| Compound | Symmetry | Functional | Remark | Result |
|---|---|---|---|---|
| ordered SnSe0.5S1.5 | Pmn21 | r2SCAN+rVV10 | - | energy above hull 7 meV/atom; cohesive energy 3.64 eV/atom; density 4.76 g/cm³; formation energy with spin-orbit coupling -0.489 eV/atom |
| Rb3Lu(PO4)2 | P-3m1 | DFT-r2SCAN | - | energy above hull 0.0 meV/atom; cohesive energy 5.36 eV/atom; density 4.63 g/cm³ |
| SmTe6Tl9 | I4/m | r2SCAN+rVV10 | 4f levels left out | energy above hull 0.0 meV/atom; density 8.77 g/cm³; formation energy with spin-orbit coupling -0.528 eV/atom |
| AgCdGaTe3 | Cm | r2SCAN+rVV10 | - | energy above hull 22 meV/atom; cohesive energy 2.86 eV/atom; density 5.88 g/cm³; formation energy with spin-orbit coupling -0.344 eV/atom |
| Tb2Se3 | Pnma | DFT-r2SCAN | 4f levels left out | energy above hull 13 meV/atom; density 7.45 g/cm³ |
| AcInO6Pu | P-31c | DFT-r2SCAN | - | energy above hull 85 meV/atom; cohesive energy 5.62 eV/atom; density 7.83 g/cm³; formation energy with spin-orbit coupling -2.747 eV/atom |
| Ca5CoO6 | C2/m | r2SCAN+U | - | energy above hull 39 meV/atom; density 3.77 g/cm³ |
| PtSO4 | Cc | r2SCAN+rVV10 | - | energy above hull 45 meV/atom; cohesive energy 4.40 eV/atom; density 5.88 g/cm³; formation energy with spin-orbit coupling -0.960 eV/atom |
| Cs2F6LiMo | Fm-3m | r2SCAN+U | - | energy above hull 3 meV/atom; density 4.95 g/cm³ |
| Rb4GeSiTe6 | P1 | r2SCAN+rVV10 | - | energy above hull 19 meV/atom; cohesive energy 3.04 eV/atom; density 4.15 g/cm³; formation energy with spin-orbit coupling -0.769 eV/atom |
| Br6CoTl4 | Cc | r2SCAN+U+rVV10 | - | energy above hull 47 meV/atom; density 6.08 g/cm³; formation energy with spin-orbit coupling -0.770 eV/atom |
| Ba3O9Pb2Te | P-1 | DFT-r2SCAN | - | energy above hull 2 meV/atom; cohesive energy 4.68 eV/atom; density 7.54 g/cm³; formation energy with spin-orbit coupling -1.998 eV/atom |